## L12 CrPt3 [Pm-3m]
DFT-r2SCAN results
modulus of the Cr atomic spin moment with SO coupling: 3.14 μB

## Ag4Mg5Al [P4/mmm]
MACE-MPA-0 (machine-learned potential) results
remark: without LO-TO splitting
highest phonon wavenumber at q = 0 (without LO–TO splitting): 241 cm^-1

## HoPt [Pnma]
DFT-r2SCAN results
λ_e-ph: 0.28
relative contribution of the three lowest phonon branches to λ: 27 %
superconducting transition temperature neglecting 4f magnetic moments: 0.00 K
anisotropic superconducting T_c neglecting 4f magnetic moments: 0.00 K
γ (with electron-phonon mass enhancement): 3.1 mJ/(K² mol of formula units)
spin-summed density of states at the Fermi energy: 0.52 per eV per atom

## SrAg2Zn4 [I4/mmm]
DFT-r2SCAN results
remark: metallic, and in good metals electrons carry most of the heat
Pugh ratio (K/G): 2.48
longitudinal elastic wave velocity (v_l): 3.86 km/s
transverse sound velocity: 1.98 km/s
average acoustic velocity: 2.21 km/s
θ_D: 250 K
minimal lattice thermal conductivity (k_min): 0.63 W m⁻¹ K⁻¹

## Sr4Sb3 [I-43d]
r2SCAN+rVV10 results
N_4d(E_F) of Sr in states/(eV·Sr atom): 0.34
N_5s(E_F) of Sb in states/(eV·Sb atom): 0.008
N_5p(E_F) of Sb in states/(eV·Sb atom): 1.45

## KY(NH2)4 [C2/c]
DFT-r2SCAN results
theoretical density: 2.08 g cm⁻³

## P-43m Cu3VSe4(110)/P6_3/mmc LiO(11-20) interface
r2SCAN+rVV10 results
work of interfacial separation: 0.877 J/m^2
shortest film–substrate distance: 1.92 Å
interface dipole barrier: 0.676 eV

## Pt2NiCuAl4 [P4mm]
GAM results
electronic DOS in a window of about ±0.4 eV centered on the Fermi energy: 0.325 states/eV per atom

## BaCoRhGe2 [I-4m2]
DFT-r2SCAN results
Co NQCC (absolute value): 23.5 MHz
highest pure quadrupole resonance frequency of cobalt: 5.03 MHz
electric field gradient V_zz at Rh: 1.16 ×10²¹ V/m²
Rh quadrupolar asymmetry parameter η_Q: 0.15
electric field gradient V_zz at Ge: 4.44 ×10²¹ V/m²
Ge quadrupolar asymmetry parameter η_Q: 0.23

## KCdZnCl5 [C2/c]
r2SCAN+rVV10 results
n-type DOS effective mass: 0.46 m₀
effective density of states for electrons at T = 300 K: 7.8e+18 per cm³
energy separation between the two lowest conduction bands: 1.57 eV
effective mass (holes): 4.0 m₀
hole density-of-states effective mass: 8.4 m₀
hole effective density of states (Nv) at 300 K: 6.1e+20 per cm³

## scheelite-type SrMoO4 [I41/a], Mo vacancy, in the growth that favours it most
r2SCAN with HSE06 band edges results
formation energy with the Fermi level at midgap: 4.98 eV

## C6H5ClN2O [P2_1/c]
r2SCAN+rVV10 results
m_h* (13° from c): 3.6 m₀
hole mass along the b-axis: 3.8 m₀
hole mass 13° off the bc-plane normal: 16 m₀

## P63/mmc Dy(10-10) on Pnma SrNbO3(010)
r2SCAN+rVV10 results
work of interfacial separation: 2.46 J/m^2
shortest film–substrate distance: 2.16 Å
work function difference (Dy minus SrNbO3): 1.45 eV

## CoIr [Pmmn]
DFT-r2SCAN results
ρλ along the worst axis: 15.2 ×10⁻¹⁶ Ω m²
charge-current spin polarization P_j: 2 %

## Sillén-type BaBiO2Br
DFT-r2SCAN results
effective mass of holes in the a direction: 1.3 m₀
m_h* along c: 3.3 m₀

## CaZn2As2 [P-3m1], p-type carriers
r2SCAN with spin–orbit coupling results
remark: The undoped crystal's own electrons and holes change the coefficient by 10 μV/K or more up to 10¹⁸ per cm³ at 900 K, and the second set's often at heavier doping and lower temperature too. Those values hang on the gap, and on giving electrons and holes the same relaxation time. r2SCAN usually makes a gap too narrow. HSE06 gives these bands a gap of 1.18 eV
Seebeck coefficient α for a doping density of 1e+18/cm³ at 900 K: 362 μV/K
Seebeck coefficient α for a doping density of 1e+19/cm³ at 900 K: 375 μV/K
Seebeck coefficient α for a doping density of 1e+20/cm³ at 900 K: 200 μV/K
Seebeck coefficient α for a doping density of 1e+21/cm³ at 900 K: 82 μV/K

## CaZnOS [P63mc], In on Ca's site
the study of a defect (r2SCAN, along one configuration coordinate) results
full width at half maximum of the defect emission at 300 K: 0.52 eV
Huang-Rhys factor of the defect: 14.8

## Ba2Ti4O9F2 [C2/m]
r2SCAN shifted to the HSE06 gap results
long-wavelength refractive index: 2.10
optical permittivity ε_opt: 4.39
refractive index at a wavelength of 589 nm: 2.16
optical birefringence (λ → ∞): 0.071
589 nm birefringence: 0.080
Abbe number (ν_d): 24

## TiGaSi [Cmcm]
DFT-HSE06 results
wavenumber of the lowest-lying optical phonon at the Brillouin zone centre (negative if imaginary): 106.9 cm^-1

## alpha-quartz SiO2 [P3_221], Ga dopant on a Si site complexed with a C dopant on an O site (Ga_Si–C_O)
DFT-HSE06 results
remark: C_O–Ga_Si(+1) has rearranged away from the named sites; C_O–Ga_Si can rearrange into a lower defect
association energy (energy cost of separating the pair) for C_O^•• + Ga_Si′ ⇌ (C_O–Ga_Si)^•: 4.38 eV

## Sr3Rh2Sb2 [Pbcm]
r2SCAN, harmonic results
max. phonon freq. (r2SCAN): 196 cm^-1
r2SCAN frequency of the softest cell-doubling mode (imaginary shown as negative): 27 cm^-1
upper-to-lower edge frequency ratio of the lowest phonon band gap (r2SCAN, 1 if no gap): 1
RMS displacement of Sb along one axis at 0 K (r2SCAN): 0.0374 Å
antimony phonon band centre ω_av (r2SCAN): 119 cm^-1
⟨F⟩_Sb (r²SCAN): 116 N/m

## CuZn5 [P-62m]
DFT-r2SCAN results
intensity reflection coefficient at 450 nm: 75 %
intensity reflection coefficient at 550 nm: 69 %
intensity reflection coefficient at 633 nm: 65 %
intensity reflection coefficient at 650 nm: 63 %

## RbPrNb2O7 [Imma]
DFT-HSE06 results
remark: 4f levels left out
calculated smallest direct gap: 3.44 eV

## BiAs2S4 [P1]
r2SCAN with spin–orbit coupling results
remark: The undoped crystal's own electrons and holes change the coefficient by 10 μV/K or more up to 10¹⁸ per cm³ at 900 K, and the second set's often at heavier doping and lower temperature too. Those values hang on the gap, and on giving electrons and holes the same relaxation time. r2SCAN usually makes a gap too narrow. HSE06 gives these bands a gap of 1.36 eV
intrinsic charge-carrier density (n_i, 600 K): 1e+16 per cm³
intrinsic charge-carrier density (n_i, 900 K): 6e+17 per cm³